Calculations on C$_{44}$H$_{30}$N$_{4}$ (space group No. 2) with r2SCAN+rVV10 yield an energy offset between the first and second valence bands of 0.36 eV. Calculations on the copper aluminum telluride CuAl$_{5}$Te$_{8}$ (space group No. 216) with r2SCAN+rVV10 yield an energy offset between the first and second valence bands of 0.12 eV. With r2SCAN+rVV10, we obtain for the rubidium lithium actinium sulfide RbLiAc$_{2}$S$_{4}$ (space group No. 63) an energy offset between the first and second valence bands of 0.00 eV. Calculations on the barium hafnium titanium oxide Ba$_{8}$HfTi$_{7}$O$_{24}$ (space group No. 107) with DFT (r2SCAN) yield an energy offset between the first and second valence bands of 0.03 eV. Calculations on C19H15OP (space group P-1) with r2SCAN+rVV10 yield an energy offset between the first and second valence bands of 0.04 eV. Calculations on the cesium praseodymium samarium selenide Cs$_{3}$PrSm$_{2}$Se$_{6}$ (space group No. 12) with r2SCAN+rVV10 yield an energy offset between the first and second valence bands of 0.00 eV. With r2SCAN+rVV10, we obtain for C$_{11}$H$_{12}$Cl$_{2}$ (space group No. 2) an energy offset between the first and second valence bands of 0.03 eV. Calculations on Sr$_{3}$P$_{2}$S$_{8}$ (space group No. 167) with r2SCAN+rVV10 yield an energy offset between the first and second valence bands of 0.00 eV. Calculations on the strontium calcium sulfide Sr$_{3}$CaS$_{4}$ (space group No. 65) with r2SCAN+rVV10 yield an energy offset between the first and second valence bands of 0.00 eV. Calculations on the actinium beryllium zirconium nitride AcBeZrN$_{3}$ (space group No. 11) with DFT (r2SCAN) yield an energy offset between the first and second valence bands of 0.00 eV. With DFT (r2SCAN), we obtain for the lithium barium cerium sulfide Li$_{2}$Ba$_{2}$CeS$_{5}$ (space group No. 12) an energy offset between the first and second valence bands of 0.00 eV. With DFT (r2SCAN), we obtain for the thallium hafnium fluoride Tl$_{2}$HfF$_{6}$ (space group No. 164) an energy offset between the first and second valence bands of 0.20 eV.